First-principles data

GdTa$_3$O$_9$ (C2/m, monoclinic) / r2SCAN / magnitude of the Gd spin magnetic moment with spin-orbit coupling 6.86 μB
SbNS$_2$F$_6$ (C2/m, monoclinic) / r²SCAN+rVV10 / computed band gap E$_g$ 2.72 eV
ZrRu$_3$C (Pm$\bar{3}$m, cubic), electrons / r²SCAN + spin-orbit coupling (remark: The undoped crystal's own electrons and holes change the coefficient by 10 μV/K or more up to 10²¹ per cm³ at 300 K, up to 10²¹ at 600 K and up to 10²¹ at 900 K, and the second set's often at heavier doping and lower temperature too. Those values, of which some even have their sign reversed, hang on the overlap, and on giving electrons and holes the same relaxation time. r2SCAN can close a real gap. HSE06 gives these bands no gap) / 900 K Seebeck coefficient when doped to 1e+18 carriers per cubic centimeter 2 uV/K / 900 K Seebeck coefficient when doped to 1e+19 carriers per cubic centimeter 2 uV/K / 900 K Seebeck coefficient when doped to 1e+20 carriers per cubic centimeter 2 uV/K / 900 K Seebeck coefficient when doped to 1e+21 carriers per cubic centimeter 2 uV/K
SrPb$_3$F$_8$ (I4/mmm, tetragonal) / r2SCAN / effective mass of electrons in the (001) plane 3.3 mₑ / electron effective mass along c 0.85 mₑ
Li$_2$CoO$_2$ (P$\bar{3}$m1, trigonal) / r2SCAN / net magnetic moment μ 0.00 μB per atom
DyPSe₃S (P-1), Dy-site Pm, under the most favorable growth conditions for the defect / r²SCAN+rVV10 with HSE06 band edges / defect formation energy of the 0 charge state for E$_F$ at the valence band edge -0.04 eV / defect formation energy of the -1 charge state for E$_F$ at the valence band edge 2.38 eV / defect formation energy of the -2 charge state for E$_F$ at the valence band edge 5.08 eV
Ti$_5$N$_2$ (C2/c, monoclinic) / r2SCAN / K$_0$ 183 GPa
Pb$_3$Ge$_2$S$_3$Se$_2$ (R3m, rhombohedral) / HSE06 (remark: doubtful: the cells may differ in a second way, such as a distortion that only some of them made, so their differences needn't come from the stated change) / computed direct band gap 0.868 eV
W$_2$Ta$_3$Ni (P4/mmm, tetragonal) / HSE06 / Debye temperature derived from elastic moduli 302.4 K
Ba$_2$LaAl$_2$Sb$_4$ (C2/m, monoclinic) / r²SCAN+rVV10 / principal component of the electric field gradient at the barium site 1.23 ×10²¹ V/m² / η$_Q$(Ba) 0.24 / unsigned quadrupole coupling constant (QCC) of Ba 7.02 MHz / frequency of the uppermost Ba NQR line 3.54 MHz / principal component of the electric field gradient at the lanthanum site 7.15 ×10²¹ V/m² / η$_Q$(La) 0.27
HgBeSe$_2$ (Pna2$_1$, orthorhombic), vacant Be site (VBe), at the chemical potential limit most favorable to the defect / r²SCAN with HSE06 band edges / E$_{form}$ (E$_F$ at midgap) 0.76 eV
Rb$_3$AlF$_6$ (I4/mmm, tetragonal) / vdW-DF-cx / ΔE$_f$ -3.39 eV per atom
Mn(BF$_4$)F (C2/c, monoclinic) / r²SCAN+U / hydrostatic pressure coefficient of the energy gap -27.1 meV/GPa / computed dE_g/d ln V 0.49 eV / computed dE_g^dir/d ln V 0.75 eV / volume dependence of the magnetic moment, ∂ln m/∂ln V 0.01 / bulk modulus B 18.2 GPa
Ta2Nb2SiC2 (R3m), -1.2% biaxial strain in the (0001) plane / vdW-DF2 / density of electronic states g(E) within roughly 0.2 eV on either side of the Fermi level 0.643 states/eV per atom
NaBaFeH6 (F-43m) / HSE06 / computed band gap E$_g$ 3.13 eV
Zn$_2$Si$_2$As$_3$P (C2, monoclinic), P-site C (CP), at the chemical potential limit most favorable to the defect / r²SCAN with HSE06 band edges / E$_{form}$ (E$_F$ at midgap) 1.43 eV
PbHg$_2$ZnTe$_4$ (R3m, rhombohedral) / LDA / density of electronic states g(E) within roughly 0.2 eV on either side of the Fermi level 0.359 states/eV per atom
PbPdCl$_4$ (I$\bar{4}$m2, tetragonal) / r2SCAN / electronic band gap at the r2SCAN level without SOC 1.49 eV
HfTiTa$_2$B$_4$ (Pmm2, orthorhombic) / r2SCAN / per-atom electron population of the occupied Hf(5d) states 3.0 / centroid of the occupied Hf 5d PDOS (E$_F$ = 0) -2.49 eV / per-atom electron population of the occupied Ti(3d) states 2.8 / centroid of the occupied Ti 3d PDOS (E$_F$ = 0) -1.68 eV / per-atom electron population of the occupied Ta(5d) states 3.9 / centroid of the occupied Ta 5d PDOS (E$_F$ = 0) -3.08 eV
MgCd$_2$Hg$_2$Te$_5$ (R3m, rhombohedral), (0001) plane strained biaxially by -1% / HSE06 / computed direct band gap 0.884 eV
MgF$_2$(101)/InGaZnO$_4$(11$\bar{2}$0) interface / r²SCAN+rVV10 with HSE06 band edges / valence band offset of MgF$_2$ with respect to InGaZnO$_4$ -3.25 eV / conduction band offset of MgF$_2$ with respect to InGaZnO$_4$ 3.40 eV
Co$_2$Fe$_3$Sb(PO$_4$)$_6$ (P1, triclinic) / HSE06 / computed band gap E$_g$ 3.81 eV
V$_4$InGaN$_2$ (P$\bar{6}$m2, hexagonal) / r2SCAN / per-atom electron population of the occupied Ga(4s) states 1.2 / centroid of the occupied Ga 4s PDOS (E$_F$ = 0) -6.59 eV / per-atom electron population of the occupied Ga(4p) states 2.3 / centroid of the occupied Ga 4p PDOS (E$_F$ = 0) -3.28 eV / per-atom electron population of the occupied N(2p) states 4.1 / centroid of the occupied N 2p PDOS (E$_F$ = 0) -6.26 eV
KEuPSe$_4$ (Pnma, orthorhombic) / r²SCAN+rVV10 / splitting between the top valence band and the next same-spin band 0.00 eV / energy separation between the spin-up and spin-down valence-band maxima 1.77 eV